First-principles data

Within HSE06 with spin–orbit coupling, holes in SrCaMgAsP (Cmc2_1) is found to have a maximum PF/τ at 300 K of 4.8 ×10¹⁰ W/(m K² s), a maximum PF/τ at 600 K of 16 ×10¹⁰ W/(m K² s) and a maximum PF/τ at 900 K of 29 ×10¹⁰ W/(m K² s). Electrons in Cu4TiS4 (I-42m) was studied in HSE06 with spin–orbit coupling, where its maximum PF/τ at 300 K equals 13 ×10¹⁰ W/(m K² s), its maximum PF/τ at 600 K equals 27 ×10¹⁰ W/(m K² s) and its maximum PF/τ at 900 K equals 41 ×10¹⁰ W/(m K² s). Holes in Cu3VTe2Se2 (Cmm2) was studied in r2SCAN with spin–orbit coupling (remark: The undoped crystal's own electrons and holes change the coefficient by 10 μV/K or more up to 10¹⁸ per cm³ at 600 K and up to 10¹⁹ at 900 K, and the second set's often at heavier doping and lower temperature too. Those values hang on the gap, and on giving electrons and holes the same relaxation time. r2SCAN usually makes a gap too narrow), where its maximum PF/τ at 300 K equals 8.2 ×10¹⁰ W/(m K² s), its maximum PF/τ at 600 K equals 24 ×10¹⁰ W/(m K² s) and its maximum PF/τ at 900 K equals 38 ×10¹⁰ W/(m K² s). Within r2SCAN with spin–orbit coupling, electron carriers in AuGeP (C2) (remark: The undoped crystal's own electrons and holes change the coefficient by 10 μV/K or more up to 10¹⁸ per cm³ at 600 K and up to 10¹⁹ at 900 K, and the second set's often at heavier doping and lower temperature too. Those values, of which some even have their sign reversed, hang on the gap, and on giving electrons and holes the same relaxation time. r2SCAN usually makes a gap too narrow. HSE06 gives these bands a gap of 0.57 eV) is found to have a maximum PF/τ at 300 K with a Seebeck coefficient of at least 100 μV/K in magnitude of 5.8 ×10¹⁰ W/(m K² s) and a maximum PF/τ at 600 K with a Seebeck coefficient of at least 100 μV/K in magnitude of 51 ×10¹⁰ W/(m K² s). Holes in Ba2YScS5 (Cmc2_1) was studied in HSE06 with spin–orbit coupling, where its maximum PF/τ at 300 K equals 3.7 ×10¹⁰ W/(m K² s), its maximum PF/τ at 600 K equals 7.7 ×10¹⁰ W/(m K² s) and its maximum PF/τ at 900 K equals 11 ×10¹⁰ W/(m K² s). Within HSE06 with spin–orbit coupling, holes in LiRh2Si2 (P4/mbm) is found to have a maximum PF/τ at 300 K of 0.20 ×10¹⁰ W/(m K² s), a maximum PF/τ at 600 K of 0.77 ×10¹⁰ W/(m K² s) and a maximum PF/τ at 900 K of 1.1 ×10¹⁰ W/(m K² s). Within HSE06 with spin–orbit coupling, electrons in Zn2(BO3)(OH) (P21) is found to have a maximum PF/τ at 300 K of 2.9 ×10¹⁰ W/(m K² s), a maximum PF/τ at 600 K of 8.1 ×10¹⁰ W/(m K² s) and a maximum PF/τ at 900 K of 15 ×10¹⁰ W/(m K² s). Within HSE06 with spin–orbit coupling, holes in Nb2O3 (C2/c) is found to have a maximum PF/τ at 300 K of 0.0079 ×10¹⁰ W/(m K² s), a maximum PF/τ at 600 K of 0.0011 ×10¹⁰ W/(m K² s) and a maximum PF/τ at 900 K of 0.017 ×10¹⁰ W/(m K² s). Within r2SCAN with spin–orbit coupling, holes in Ba3Ge2B6O16 (P-1) (remark: The holes are so heavy that they may hop rather than move in bands, which the calculation assumes) is found to have a maximum PF/τ at 300 K of 5.7 ×10¹⁰ W/(m K² s), a maximum PF/τ at 600 K of 5.6 ×10¹⁰ W/(m K² s) and a maximum PF/τ at 900 K of 5.0 ×10¹⁰ W/(m K² s). Within r2SCAN with spin–orbit coupling, holes in Y2Si2O7 (P21/m) is found to have a maximum PF/τ at 300 K of 7.1 ×10¹⁰ W/(m K² s) and a maximum PF/τ at 600 K of 12 ×10¹⁰ W/(m K² s). Within HSE06 with spin–orbit coupling, electrons in LiYCu2P2 (P-3m1) is found to have a maximum PF/τ at 300 K of 3.2 ×10¹⁰ W/(m K² s), a maximum PF/τ at 600 K of 11 ×10¹⁰ W/(m K² s) and a maximum PF/τ at 900 K of 22 ×10¹⁰ W/(m K² s). Within HSE06 with spin–orbit coupling, electron carriers in La3ScO6 (R-3) is found to have a maximum PF/τ at 300 K of 16 ×10¹⁰ W/(m K² s), a maximum PF/τ at 600 K of 27 ×10¹⁰ W/(m K² s) and a maximum PF/τ at 900 K of 35 ×10¹⁰ W/(m K² s). Electron carriers in BaTeSe (Imm2) was studied in HSE06 with spin–orbit coupling, where its maximum PF/τ at 300 K equals 5.0 ×10¹⁰ W/(m K² s), its maximum PF/τ at 600 K equals 1.3 ×10¹⁰ W/(m K² s) and its maximum PF/τ at 900 K equals 4.1 ×10¹⁰ W/(m K² s). Within r2SCAN with spin–orbit coupling, holes in Ag2CuSbS4 (I-42m) (remark: The undoped crystal's own electrons and holes change the coefficient by 10 μV/K or more up to 10¹⁹ per cm³ at 300 K, up to 10²⁰ at 600 K and up to 10²⁰ at 900 K, and the second set's often at heavier doping and lower temperature too. Those values, of which some even have their sign reversed, hang on the gap, and on giving electrons and holes the same relaxation time. r2SCAN usually makes a gap too narrow. HSE06 gives these bands a gap of 0.68 eV) is found to have a maximum PF/τ at 300 K with a Seebeck coefficient of at least 100 μV/K in magnitude of 12 ×10¹⁰ W/(m K² s). Within HSE06 with spin–orbit coupling, electrons in Ba3Ga3TaSi2O14 (P321) is found to have a maximum PF/τ at 300 K of 3.6 ×10¹⁰ W/(m K² s), a maximum PF/τ at 600 K of 11 ×10¹⁰ W/(m K² s) and a maximum PF/τ at 900 K of 18 ×10¹⁰ W/(m K² s). Within r2SCAN with spin–orbit coupling, holes in Zn2(AsO4)(OH) (P-1) is found to have a maximum PF/τ at 300 K of 16 ×10¹⁰ W/(m K² s), a maximum PF/τ at 600 K of 22 ×10¹⁰ W/(m K² s) and a maximum PF/τ at 900 K of 24 ×10¹⁰ W/(m K² s). Electron carriers in Sr2GaGeP (P2_1/m) was studied in r2SCAN with spin–orbit coupling (remark: The undoped crystal's own electrons and holes change the coefficient by 10 μV/K or more up to 10¹⁹ per cm³ at 300 K, up to 10²⁰ at 600 K and up to 10²⁰ at 900 K, and the second set's often at heavier doping and lower temperature too. Those values, of which some even have their sign reversed, hang on the gap, and on giving electrons and holes the same relaxation time. r2SCAN usually makes a gap too narrow. HSE06 gives these bands a gap of 0.39 eV), where its maximum PF/τ at 300 K equals 16 ×10¹⁰ W/(m K² s), its maximum PF/τ at 600 K equals 32 ×10¹⁰ W/(m K² s) and its maximum PF/τ at 900 K equals 41 ×10¹⁰ W/(m K² s). Within HSE06 with spin–orbit coupling, holes in AgZn2GaO4 (I-42m) is found to have a maximum PF/τ at 300 K of 21 ×10¹⁰ W/(m K² s), a maximum PF/τ at 600 K of 32 ×10¹⁰ W/(m K² s) and a maximum PF/τ at 900 K of 34 ×10¹⁰ W/(m K² s). Electron carriers in KAs4O6(N3) (P6/mmm) was studied in HSE06 with spin–orbit coupling, where its maximum PF/τ at 600 K equals 12 ×10¹⁰ W/(m K² s) and its maximum PF/τ at 900 K equals 21 ×10¹⁰ W/(m K² s). Within HSE06 with spin–orbit coupling, electron carriers in AgB4O6F (C2) is found to have a maximum PF/τ at 300 K of 3.4 ×10¹⁰ W/(m K² s), a maximum PF/τ at 600 K of 9.4 ×10¹⁰ W/(m K² s) and a maximum PF/τ at 900 K of 17 ×10¹⁰ W/(m K² s). Electron carriers in Zn2P2Se6 (R-3) was studied in HSE06 with spin–orbit coupling, where its maximum PF/τ at 300 K equals 11 ×10¹⁰ W/(m K² s), its maximum PF/τ at 600 K equals 38 ×10¹⁰ W/(m K² s) and its maximum PF/τ at 900 K equals 61 ×10¹⁰ W/(m K² s). Electron carriers in CsAg3Se2 (C2/m) was studied in HSE06 with spin–orbit coupling, where its maximum PF/τ at 300 K equals 1.9 ×10¹⁰ W/(m K² s) and its maximum PF/τ at 600 K equals 5.1 ×10¹⁰ W/(m K² s). Holes in Bi3O3S (R-3) was studied in r2SCAN with spin–orbit coupling (remark: The undoped crystal's own electrons and holes change the coefficient by 10 μV/K or more up to 10²¹ per cm³ at 300 K, up to 10²¹ at 600 K and up to 10²¹ at 900 K, and the second set's often at heavier doping and lower temperature too. Those values hang on the overlap, and on giving electrons and holes the same relaxation time. r2SCAN can close a real gap. HSE06 gives these bands no gap), where its maximum PF/τ at 300 K equals 1.2 ×10¹⁰ W/(m K² s), its maximum PF/τ at 600 K equals 1.1 ×10¹⁰ W/(m K² s) and its maximum PF/τ at 900 K equals 0.48 ×10¹⁰ W/(m K² s). Within HSE06 with spin–orbit coupling, electron carriers in CaHf(PO4)2 (C2/m) is found to have a maximum PF/τ at 300 K of 5.1 ×10¹⁰ W/(m K² s), a maximum PF/τ at 600 K of 15 ×10¹⁰ W/(m K² s) and a maximum PF/τ at 900 K of 23 ×10¹⁰ W/(m K² s).